Calculated properties

crystal & symmetry & case & method & (3+/2+) charge transition level below the CBM [eV] & (2+/+) charge transition level above the VBM [eV] & (2+/+) charge transition level below the CBM [eV] \\
\hline
BaMgO2 & Cmcm & Mg vacancy defect & HSE06 & 4.48 & 0.59 & 4.10 \\